Simulation summary

(010) ordered Hg<sub>0.5</sub>Zn<sub>0.5</sub>S surface (Pmc2<sub>1</sub>), slab thickness = 13.8 Å / r²SCAN+D3(BJ)-ATM / computed minimum direct energy gap 1.371 eV
GdScO<sub>3</sub>(110) covered by MgTiO<sub>3</sub>(01-12) / r²SCAN+rVV10 / ideal work of separation (W<sub>sep</sub>) 2.06 J m⁻² / closest atomic contact across the interface 1.82 Å / interface dipole potential 1.19 eV
Zr<sub>5</sub>Sn<sub>3</sub>N (P6<sub>3</sub>/mcm) / DFT-r2SCAN / ρλ product along the least favorable axis 33.5 ×10⁻¹⁶ Ω m²
Nd3Si2S8Br (C2/c), (001) surface, ending in Si over S, from the bulk band edges / DFT-r2SCAN (remark: 4f levels left out) / surface ionisation energy 6.40 eV